Calculated properties

When Pt3Si2 (Cmcm) is calculated with r2SCAN, the colour CIELAB (L*) is 76, the colour CIELAB (a*) is 3, the colour CIELAB (b*) is 3 and the colour CIELAB (C*) is 4. When Pd4Pt3Ga (C2/m) is calculated with r2SCAN, the colour CIELAB (L*) is 84, the colour CIELAB (a*) is 1, the colour CIELAB (b*) is 3 and the colour CIELAB (C*) is 3. When ScPdAg (Cmcm) is calculated with r2SCAN, the colour CIELAB (L*) is 74, the colour CIELAB (a*) is 7, the colour CIELAB (b*) is 6 and the colour CIELAB (C*) is 9. When ErNi10Si2 (P4/nmm) is calculated with r2SCAN, the colour CIELAB (L*) is 82, the colour CIELAB (a*) is 0.00, the colour CIELAB (b*) is 1 and the colour CIELAB (C*) is 1. We ran r2SCAN on Ca3Mg5 (Cmmm) and found that its colour CIELAB (L*) is 87, its colour CIELAB (a*) is -1, its colour CIELAB (b*) is 3 and its colour CIELAB (C*) is 3. When Mg3Ni4In2 (P-3m1) is calculated with r2SCAN, the colour CIELAB (L*) is 70, the colour CIELAB (a*) is 5, the colour CIELAB (b*) is -2 and the colour CIELAB (C*) is 5. We ran r2SCAN on YRh2Zn10 (Fmmm) and found that its colour CIELAB (L*) is 83, its colour CIELAB (a*) is -1, its colour CIELAB (b*) is 5 and its colour CIELAB (C*) is 5. We ran r2SCAN on Pd7Sn (Fm-3m) and found that its colour CIELAB (L*) is 84, its colour CIELAB (a*) is 1, its colour CIELAB (b*) is 8 and its colour CIELAB (C*) is 8. When Pd3Cu2Au2 (C2/m) is calculated with r2SCAN, the colour CIELAB (L*) is 82, the colour CIELAB (a*) is 1, the colour CIELAB (b*) is 5 and the colour CIELAB (C*) is 5. When Y3Ni2Ge3 (Cmcm) is calculated with r2SCAN, the colour CIELAB (L*) is 73, the colour CIELAB (a*) is -1, the colour CIELAB (b*) is 3 and the colour CIELAB (C*) is 3. When YPd2Sn (Fm-3m) is calculated with r2SCAN, the colour CIELAB (L*) is 78, the colour CIELAB (a*) is -5, the colour CIELAB (b*) is 31 and the colour CIELAB (C*) is 31. When Zr3Cu3C (Fd-3m) is calculated with r2SCAN, the colour CIELAB (L*) is 79, the colour CIELAB (a*) is 1, the colour CIELAB (b*) is 7 and the colour CIELAB (C*) is 7. When HfZn2 (P-62m) is calculated with r2SCAN, the colour CIELAB (L*) is 80, the colour CIELAB (a*) is -1, the colour CIELAB (b*) is 4 and the colour CIELAB (C*) is 4. We ran r2SCAN on Sc3Zn2Al4 (C2/m) and found that its colour CIELAB (L*) is 75, its colour CIELAB (a*) is 2, its colour CIELAB (b*) is 6 and its colour CIELAB (C*) is 6. When GeAs (germanium arsenide) (R-3m) is calculated with r2SCAN+rVV10, the colour CIELAB (L*) is 69, the colour CIELAB (a*) is 2, the colour CIELAB (b*) is -5 and the colour CIELAB (C*) is 5. When BaRhSn (P21/c) is calculated with r2SCAN, the colour CIELAB (L*) is 73, the colour CIELAB (a*) is 1, the colour CIELAB (b*) is 3 and the colour CIELAB (C*) is 3.